* HfZrS4 (space group #164): rev-vdW-DF2 volume of the conventional unit cell (6 atoms) 134.2 Å³
* Sn3STe2 (space group #164): WC volume of the conventional unit cell 173.9 Å³, number of formula units Z 1, volume per atom 28.98 Å³
* Nb3VO10 (space group #6): rVV10 volume of the conventional unit cell (Z = 1) 178.4 Å³
* Sc2AlN3 (space group P63/mmc): r2SCAN volume of the conventional unit cell (12 atoms) 147.2 Å³